Simulation summary

Ba₃(BO₃)₂ [R-3c] was studied in the RPA on formation and cohesion (on r2SCAN's orbitals), where its cohesive energy E_coh from ACFDT-RPA equals 5.90 eV/atom and its compound formation energy from RPA total energies equals -3.05 eV/atom.
Within r2SCAN, apatite-type Sr₅(PO₄)₃Br is found to have a bulk modulus B0 of 72 GPa.